Computed values

r²SCAN+U+rVV10 gives orthorhombic Na₂VBr₂Cl₂ (space group No. 65) an electron effective mass m_e* along the c direction of 1.4 mₑ, an effective mass of electrons along the crystallographic b axis of 27 mₑ and an electron effective mass along the a axis of 46 mₑ. r2SCAN meta-GGA predicts that orthorhombic NaNd₂CuS₄ (space group No. 63) has an electron effective mass along the a axis of 0.32 mₑ, an effective mass of electrons along the crystallographic b axis of 0.92 mₑ and an electron effective mass m_e* along the c direction of 3.5 mₑ. Experimentally, SiO2 (amorphous) has an electron mass of 0.5 m_e (film, tunnelling effective mass, thermally grown thin oxide, Fowler-Nordheim tunnelling). r2SCAN meta-GGA gives SiO2 (space group Imma) an electron effective mass along the a axis of 0.60 mₑ, an effective mass of electrons along the crystallographic b axis of 0.75 mₑ and an electron effective mass m_e* along the c direction of 0.76 mₑ. r²SCAN+rVV10 gives monoclinic C₁₃H₂₀O₄ (space group No. 5) an electron effective mass along the a axis of 8.7 mₑ and an effective mass of electrons along the crystallographic b axis of 15 mₑ. r²SCAN+rVV10 gives monoclinic Cs₂SiOSe₂ (space group No. 12) an electron effective mass at 3° from [10−1] of 0.28 mₑ, an electron effective mass at 23° from [101] of 0.36 mₑ and an effective mass of electrons along the crystallographic b axis of 0.56 mₑ. r²SCAN+rVV10 predicts that CdInF3 (space group C2/m) has an effective electron mass at 19° to the c direction of 0.42 mₑ, an effective mass of electrons along the crystallographic b axis of 0.56 mₑ and an electron eff. mass (19° off the (100) normal) of 0.91 mₑ. r²SCAN+U gives trigonal Tl₃Mn₂VF₉ (space group No. 164) an ab-plane effective electron mass of 0.48 mₑ and an electron effective mass m_e* along the c direction of 0.47 mₑ. r²SCAN+rVV10 gives Na2MgPo2 (space group Ibam) an electron effective mass m_e* along the c direction of 0.14 mₑ, an electron effective mass along the a axis of 0.15 mₑ and an effective mass of electrons along the crystallographic b axis of 0.15 mₑ. r2SCAN meta-GGA predicts that orthorhombic Bi₂CuSbS₅ (space group No. 36) has an electron effective mass along the a axis of 0.23 mₑ, an electron effective mass m_e* along the c direction of 0.49 mₑ and an effective mass of electrons along the crystallographic b axis of 5.1 mₑ. r²SCAN+U+rVV10 predicts that tetragonal Rb₂MoOBr₅ (space group No. 107) has an ab-plane effective electron mass of 6.7 mₑ and an electron effective mass m_e* along the c direction of 3.6 mₑ. r2SCAN meta-GGA gives monoclinic Ba₈Bi₄O₁₇ (space group No. 8) an effective electron mass at 5° to the c direction of 0.78 mₑ, an effective mass of electrons along the crystallographic b axis of 3.3 mₑ and an electron eff. mass (5° off the (100) normal) of 7.8 mₑ. r2SCAN meta-GGA gives trigonal BaAlIrO₆ (space group No. 149) an ab-plane effective electron mass of 3.5 mₑ and an electron effective mass m_e* along the c direction of 4.9 mₑ. r2SCAN meta-GGA predicts that CuTaS3 (space group Pnma) has an effective mass of electrons along the crystallographic b axis of 0.66 mₑ, an electron effective mass along the a axis of 2.0 mₑ and an electron effective mass m_e* along the c direction of 10 mₑ. r²SCAN+rVV10 gives rhombohedral Sr₈AsP₃Cl₄ (space group No. 166) an ab-plane effective electron mass of 0.47 mₑ and an electron effective mass m_e* along the c direction of 0.46 mₑ. r2SCAN meta-GGA predicts that monoclinic Cs₂Ba₂NpO₆ (space group No. 12) has an electron effective mass along the a axis of 16 mₑ, an out-of-plane (⊥ ab) electron effective mass m* of 29 mₑ and an effective mass of electrons along the crystallographic b axis of 36 mₑ. r²SCAN+rVV10 predicts that orthorhombic Li₂PaSe₃ (space group No. 71) has an electron effective mass m_e* along the c direction of 1.9 mₑ, an electron effective mass along the a axis of 3.0 mₑ and an effective mass of electrons along the crystallographic b axis of 8.1 mₑ.